Calculated properties

| formula | space group | theory | result |
|---|---|---|---|
| 2H-CdI2 | #164 | r2SCAN+rVV10 | unit-cell volume 107.7 Å³; number of atoms in the cell 3; volume per atom 35.91 Å³ |
| Ga6 S2 Se1 Y6 | #12 | r²SCAN | unit-cell volume 645.4 Å³; number of formula units Z 2; volume per atom 21.51 Å³ |
| Cr1 Ga3 Ir4 | #123 | r²SCAN | unit-cell volume 110.6 Å³; number of atoms in the cell 8 |
| Au1 Sc1 | #221 | revPBE+D3 | unit-cell volume 37.22 Å³; number of atoms in the cell 2; volume per atom 18.61 Å³ |
| TaMoSi2As2 | P4mm | PET-OMAD-S (machine-learned potential) | unit-cell volume 92.60 Å³; number of atoms in the cell 6 |
| B2 Ni1 O6 Sr2 | #14 | PBE+U | unit-cell volume 284.7 Å³; number of formula units Z 2; volume per atom 12.94 Å³ |
| Ge1 Pt1 Y1 | #186 | rev-vdW-DF2 | unit-cell volume (Z = 2) 119.4 Å³; volume per atom 19.89 Å³ |
| N1 Pt1 Zr3 | #63 | r²SCAN | unit-cell volume (Z = 4) 342.6 Å³; volume per atom 17.13 Å³ |
| Ge1 Pd3 | #225 | SCAN+rVV10 | unit-cell volume 232.4 Å³; number of formula units Z 4; volume per atom 14.52 Å³ |
| Pd1 Rh1 | #123 | vdW-DF2 | unit-cell volume 32.52 Å³; number of formula units Z 1; volume per atom 16.26 Å³ |
| NbRh5 | Cmmm | r²SCAN | unit-cell volume 171.1 Å³; number of atoms in the cell 12 |
| Ga5 In1 P1 Sb5 | #25 | PET-OMat-S (machine-learned potential) | unit-cell volume (Z = 1) 352.4 Å³ |